We ran r2SCAN with HSE06 band edges on Mg on Al's site in InAl3As4 (P-43m) (in the growth that favours it most) and found that its ΔHf (EF = E_VBM + Eg/2) is 0.16 eV.
We ran r2SCAN with HSE06 band edges on a palladium vacancy in tetragonal BaDy2PdO5 (No. 127) (in the growth environment that most promotes this defect) (remark: further charges may be stable) and found that its ΔHf (EF = E_VBM + Eg/2) is 0.72 eV.
We ran r2SCAN+rVV10 with HSE06 band edges on a nitrogen-on-sulfur substitution in ottemannite tin sesquisulfide (No. 62) (4c site at fractional coordinates (0.02, 0.25, 0.39), growth optimized for forming this defect) and found that its ΔHf (EF = E_VBM + Eg/2) is 2.37 eV.
When a potassium-on-barium substitution in double perovskite barium magnesium tungstate (in the growth environment that most promotes this defect) is calculated with r2SCAN with HSE06 band edges (remark: further charges may be stable), the ΔHf (EF = E_VBM + Eg/2) is 0.14 eV.
When a fluorine-on-tellurium substitution in tetragonal BaAl2Te4 (No. 125) (in the growth environment that most promotes this defect) is calculated with r2SCAN+rVV10 with HSE06 band edges, the ΔHf (EF = E_VBM + Eg/2) is 1.41 eV.
When a selenium-on-sulfur antisite defect in monoclinic Ge2SeS (No. 11) (in the growth environment that most promotes this defect) is calculated with r2SCAN+rVV10 with HSE06 band edges, the ΔHf (EF = E_VBM + Eg/2) is 0.08 eV.
We ran r2SCAN with HSE06 band edges on a strontium-on-silver substitution in rhombohedral Ag3NSeO3 (No. 161) (μi fixed by the host's decomposition phases) and found that its ΔHf (EF = E_VBM + Eg/2) is 1.53 eV.
When a lanthanum vacancy in orthorhombic LaMg2NbN4 (No. 31) (in the growth environment that most promotes this defect) is calculated with r2SCAN with HSE06 band edges (remark: further charges may be stable), the ΔHf (EF = E_VBM + Eg/2) is 5.61 eV.
We ran r2SCAN with HSE06 band edges on an interstitial hydrogen atom in monoclinic ZnP2S6 (No. 15) (in the growth environment that most promotes this defect) and found that its ΔHf (EF = E_VBM + Eg/2) is 0.91 eV.
We ran r2SCAN with HSE06 band edges on a silicon-on-gallium substitution in trigonal BaGaSnH (No. 156) (μi fixed by the host's decomposition phases) and found that its ΔHf (EF = E_VBM + Eg/2) is 0.60 eV.
We ran r2SCAN+rVV10 with HSE06 band edges on a silicon-on-selenium antisite defect in tetragonal silicon diselenide (SiSe2) (No. 140) (in the growth environment that most promotes this defect) (remark: further charges may be stable) and found that its ΔHf (EF = E_VBM + Eg/2) is 2.55 eV.
We ran r2SCAN+rVV10 with HSE06 band edges on a selenium self-interstitial in rhombohedral TlDySe2 (No. 166) (in the growth environment that most promotes this defect) (remark: further charges may be stable) and found that its ΔHf (EF = E_VBM + Eg/2) is 1.44 eV.
We ran r2SCAN+rVV10 with HSE06 band edges on a zinc vacancy in tetragonal Zn2TeSe (No. 122) (in the growth environment that most promotes this defect) (remark: further charges may be stable) and found that its ΔHf (EF = E_VBM + Eg/2) is 0.79 eV.
When a zinc-on-beryllium antisite defect in orthorhombic ZnBeTe2 (No. 31) (in the growth environment that most promotes this defect) is calculated with r2SCAN+rVV10 with HSE06 band edges, the ΔHf (EF = E_VBM + Eg/2) is 0.04 eV.
When a tellurium self-interstitial in monoclinic CdZn2Te3 (No. 9) (in the growth environment that most promotes this defect) is calculated with r2SCAN+rVV10 with HSE06 band edges, the ΔHf (EF = E_VBM + Eg/2) is 2.43 eV.
When interstitial Li in rock-salt SrS (Fm-3m) (in the growth that favours it most) is calculated with r2SCAN+rVV10 with HSE06 band edges, the ΔHf (EF = E_VBM + Eg/2) is -0.38 eV.